Computed values

Formula & Symmetry & Functional & Result \\
\hline
CrRh2 & P63/mmc & r2SCAN meta-GGA & E_above_hull 66 meV per atom; atomization energy per atom 4.88 eV atom⁻¹; N(E$_F$) 0.73 per eV per atom; bare linear specific-heat coefficient γ$_b$ 5.16 mJ/(mol K²); density 10.57 g/cm³ \\
Ac5U2S12 & C2/m & r2SCAN+rVV10 & E_above_hull 80 meV per atom; atomization energy per atom 5.83 eV atom⁻¹; N(E$_F$) 0.08 per eV per atom; bare linear specific-heat coefficient γ$_b$ 3.4 mJ/(mol K²); density 5.89 g/cm³; formation enthalpy with spin-orbit coupling -2.251 eV atom⁻¹ \\
orthorhombic Sr$_2$IrPtSn$_4$ & Amm2, orthorhombic & r2SCAN meta-GGA & E_above_hull 9 meV per atom; atomization energy per atom 4.38 eV atom⁻¹; N(E$_F$) 0.36 per eV per atom; bare linear specific-heat coefficient γ$_b$ 6.88 mJ/(mol K²); density 8.68 g/cm³; formation enthalpy with spin-orbit coupling -0.686 eV atom⁻¹ \\
hexagonal YPtP & P6$_3$/mmc, hexagonal & r2SCAN meta-GGA & E_above_hull 0.0 meV per atom; atomization energy per atom 5.91 eV atom⁻¹; N(E$_F$) 0.32 per eV per atom; bare linear specific-heat coefficient γ$_b$ 2.25 mJ/(mol K²); density 9.19 g/cm³; formation enthalpy with spin-orbit coupling -1.505 eV atom⁻¹ \\
cubic CoNiZnGe & F$\bar{4}$3m, cubic & r2SCAN meta-GGA & E_above_hull 51 meV per atom; atomization energy per atom 3.81 eV atom⁻¹; N(E$_F$) 0.26 per eV per atom; bare linear specific-heat coefficient γ$_b$ 2.44 mJ/(mol K²); density 8.97 g/cm³ \\
trigonal SrCaMg$_2$Si$_2$ & P$\bar{3}$m1, trigonal & r2SCAN meta-GGA & E_above_hull 73 meV per atom; atomization energy per atom 3.19 eV atom⁻¹; N(E$_F$) 0.09 per eV per atom; bare linear specific-heat coefficient γ$_b$ 1.26 mJ/(mol K²); density 2.63 g/cm³ \\
tetragonal SrHg$_2$In$_2$ & I4/mmm, tetragonal & r2SCAN meta-GGA & E_above_hull 0.0 meV per atom; atomization energy per atom 1.93 eV atom⁻¹; N(E$_F$) 0.38 per eV per atom; bare linear specific-heat coefficient γ$_b$ 4.50 mJ/(mol K²); density 8.75 g/cm³; formation enthalpy with spin-orbit coupling -0.473 eV atom⁻¹ \\
orthorhombic Hf$_3$Ni$_2$Ir & Cmmm, orthorhombic & r2SCAN meta-GGA & E_above_hull 76 meV per atom; atomization energy per atom 6.53 eV atom⁻¹; N(E$_F$) 0.63 per eV per atom; bare linear specific-heat coefficient γ$_b$ 8.88 mJ/(mol K²); density 14.29 g/cm³; formation enthalpy with spin-orbit coupling -0.620 eV atom⁻¹ \\